{"formula": "Ag5Mg", "sg": "R32", "xc": "HSE", "unit cell volume (hexagonal axes) [Å³]": 321.4, "number of formula units Z": 3}